First-principles data

Task: estimate the optB88-vdW result for MoRuGe2 (molybdenum ruthenium germanide) (space group #4).
Answer: volume 15 Å³/atom

Task: estimate the r²SCAN result for the (001) surface of VMo2O6 (vanadium molybdenum oxide) (space group #136) (terminated by half a plane of VO2 over Mo).
Answer: work function 4.3 eV

Task: estimate the r²SCAN result for Ta2Pd3Pt2 (space group C2/m).
Answer: elastic constant (C11) 372 GPa, elastic constant (C12) 205 GPa, elastic constant (C13) 165 GPa, elastic constant (C22) 338 GPa, elastic constant (C23) 235 GPa and elastic constant (C33) 332 GPa

Q: What does r²SCAN give for Sc4AsTe3 (space group Cmmm)?
A: The elastic constant (C11) is 122 GPa, the elastic constant (C12) is 29.1 GPa, the elastic constant (C13) is 62.4 GPa, the elastic constant (C22) is 150 GPa, the elastic constant (C23) is 28.9 GPa and the elastic constant (C33) is 124 GPa.

Task: estimate the r2SCAN+rVV10 result for Mn2Sc2Se5 (manganese scandium selenide) (space group #12).
Answer: formation energy -1.5 eV/atom

Q: What does r²SCAN give for intermetallic TaRh6In5 (space group #65)?
A: The states at the Fermi level is 0.35 per eV per atom.

Q: What does r²SCAN give for Eu2Hf2O7 (europium hafnium oxide) (space group #227)?
A: The magnetisation is 0.95 T.

Q: What does r2SCAN+rVV10 give for CsLiSnBr6 (cesium lithium tin bromide) (space group #149)?
A: The quadrupole coupling size (Br) is 282 MHz and the highest NQR line (Br) is 142 MHz.

Task: estimate the GGA-PBEsol result for Li2AlIrO4 (lithium aluminum iridium oxide) (space group #10).
Answer: shear modulus (Hill average) 69.14 GPa, Young's modulus (Hill average) 177.7 GPa, Poisson's ratio (Hill average) 0.285, longitudinal speed of sound in a polycrystal 5.760 km/s and transverse speed of sound in a polycrystal 3.160 km/s

Q: What does r²SCAN give for the intermetallic Th2Cu2Sn(041) surface (space group #65)?
A: The work function is 3.4 eV.

Task: estimate the HSE06+D3 result for a sheet of Mo4Se7S (space group R3m) (1 layer).
Answer: cleavage energy 0.3 J/m2

Q: What does r2SCAN+DMFT at 600 K with a fixed double counting give for Fe6GeS2Te6 (space group #21) (remark: with mostly assumed scattering)?
A: The paramagnet's power factor at 600 K by DMFT is 1.5 μW/(cm K²) and the paramagnet's electronic thermal conductivity at 600 K by DMFT is 4.4 W/(m K).

Q: What does r²SCAN give for SrIn2Sn (space group P21/m)?
A: The absorption of a small sphere in water (400 to 700 nm) is 13 μm²/μm³ and the absorption of a small sphere in water (700 to 1350 nm) is 4.6 μm²/μm³.

Task: estimate the r2SCAN+U result for Rb2ZnPu3O12 (space group P-1).
Answer: net spin moment (with spin-orbit coupling) 1.88 μB per formula unit

Task: estimate the r2SCAN+rVV10 result for Na3Sr2YbSb2As (space group Amm2).
Answer: electrons per atom (filled shells, Yb 5d) 1.5, electrons per atom (filled shells, Yb 4f) 13.9, band centre from the valence band top (filled shells, Yb 4f) -0.08 eV, electrons per atom (filled shells, Sb 5s) 1.6, band centre from the valence band top (filled shells, Sb 5s) -9.43 eV and electrons per atom (filled shells, Sb 5p) 4.6

Task: estimate the r²SCAN result for the ilmenite-type MgO3Ti(01-12) surface (terminated by O over O and MgTi).
Answer: surface energy 1.3 J/m2

Q: What does r²SCAN give for BaEu2O10Si3 (space group #11)?
A: The hole mass (along b) is 8.2 m_e, the hole mass (at 8° from c) is 11 m_e and the hole mass (at 8° from the normal to the bc plane) is 24 m_e.

Task: estimate the r2SCAN+rVV10 result for PSSe2Tl (space group #71).
Answer: hole mass (along a) 0.41 m_e, hole mass (along c) 2.6 m_e and hole mass (along b) 18 m_e

Task: estimate the WC result for BaGe2O6Pb (space group #225).
Answer: shear modulus (Hill average) 117.7 GPa, Young's modulus (Hill average) 287.3 GPa, elastic constant C11 284.0 GPa, elastic constant C12 115.0 GPa, elastic constant C44 147.0 GPa and Poisson's ratio (Hill average) 0.221

Q: What does r²SCAN give for intermetallic Au4ZnBi (space group #123)?
A: The permittivity at 633 nm (ε1) is -21 and the permittivity at 633 nm (ε2) is 15.

Q: What does r²SCAN give for ThFe10Ge2 (space group Immm)?
A: The largest atomic moment is 2.87 μB, the magnetisation is 1.61 T, the size of the spin polarisation at Fermi level is 46 % and the lead of parallel spins over the best other order is 181 meV per magnetic atom.

Task: estimate the r2SCAN+U result for Cu2Ti3V(PO4)6 (space group P1).
Answer: formation energy -2.5 eV/atom

Task: estimate the r²SCAN result for AsGa2In3P4 (space group #44) (-1.5% biaxial (001) strain at constant perpendicular cell length).
Answer: lowest optical phonon at the zone centre (negative if imaginary) 50.92 cm⁻¹

Q: What does r²SCAN give for B2GeNb4Sn (space group #187)?
A: The elastic constant (C11) is 231 GPa, the elastic constant (C12) is 140 GPa, the elastic constant (C13) is 141 GPa, the elastic constant (C33) is 267 GPa and the elastic constant (C44) is 145 GPa.

Task: estimate the r2SCAN+rVV10 with HSE06 band edges result for N on Te's site in CaAgSbTe3 (space group P21/m) (site 2e at 0.58 0.25 0.34).
Answer: transition level above valence band (0/-1) 0.00 eV and transition level below conduction band (0/-1) 1.21 eV

Task: estimate the r2SCAN+rVV10 result for Ba2LaAlO5 (space group Fmmm).
Answer: formation energy -3.3 eV/atom

Q: What does r²SCAN give for Nb2O5 (niobium oxide) (space group #19) (at T = 300 K)?
A: The frequency below which heat is carried (50%) is 52 cm-1 and the frequency below which heat is carried (90%) is 176 cm-1.

Q: What does HSE06 + SOC give for K2NiAs2 (space group Cmcm)?
A: The undoped Seebeck coefficient with scattering by density of states (900 K) is -784 μV/K.

Task: estimate the r²SCAN result for the intermetallic HfMoZn4(100) surface (space group #216).
Answer: surface energy 2.0 J/m2

Q: What does r2SCAN+rVV10 give for C10H11CrNO2 (space group #11)?
A: The electron density of states mass is 3.9 m_e, the effective density of conduction states at 300 K is 2e+20 per cm³, the distance to the next conduction band is 0.00 eV, the hole density of states mass is 25 m_e, the effective density of valence states at 300 K is 3.1e+21 per cm³ and the distance to the next valence band is 0.00 eV.

Task: estimate the r²SCAN result for Zr10WSb5 (space group I422).
Answer: states at Fermi level with spin-orbit coupling 0.78 per eV per atom

Task: estimate the r²SCAN result for CaIrB (calcium iridium boride) (space group #64).
Answer: interband ε2 (3 eV) 9.3 and interband ε2 (5 eV) 4.8